r2SCAN+U+rVV10 run on tetragonal KCoO₂ (P4/nmm), temperature: 300 (remark: without scattering by spins) finished: largest eigenvalue of κ_lat (r2SCAN+U, phonon BTE, T = 300 K) = 11.08 W m-1 K-1, orientation-averaged κ_ph at 300 K with all elements monoisotopic (Boltzmann transport, r2SCAN with a Hubbard U correction) = 9.40 W m-1 K-1, κ_ph,a (300 K, r2SCAN+U BTE) = 11.08 W m-1 K-1, κ_lat,b (300 K, BTE, r²SCAN+U) = 11.08 W m-1 K-1, c-axis lattice thermal conductivity at 300 K from the Boltzmann transport equation with r2SCAN+U = 5.85 W m-1 K-1
r2SCAN+U run on calcium-ferrite-type NaFeSnO₄, temperature: 300 (remark: without scattering by spins) finished: largest eigenvalue of κ_lat (r2SCAN+U, phonon BTE, T = 300 K) = 11.47 W m-1 K-1, orientation-averaged κ_ph at 300 K with all elements monoisotopic (Boltzmann transport, r2SCAN with a Hubbard U correction) = 6.69 W m-1 K-1, κ_ph,a (300 K, r2SCAN+U BTE) = 3.57 W m-1 K-1, κ_lat,b (300 K, BTE, r²SCAN+U) = 11.47 W m-1 K-1, c-axis lattice thermal conductivity at 300 K from the Boltzmann transport equation with r2SCAN+U = 4.88 W m-1 K-1